Simulation summary

According to DFT (r2SCAN), bismuth tungstate (No. 41) (under uniaxial strain of -2.25% in the [010] direction, other dimensions fixed) (remark: doubtful: two programs disagree under PBEsol) has a distance from oxygen to the closest atom in its first coordination shell of 1.793 Å.